Simulation summary

hexagonal intermetallic Mg3RhAu2In3 in P-62m, No. 189; r²SCAN; G-modulus: 29.7 GPa; Young's modulus: 79.6 GPa; Poisson's ratio σ: 0.34; density: 8.73 g/cc; bulk modulus (K): 76.4 GPa; A^U: 1.1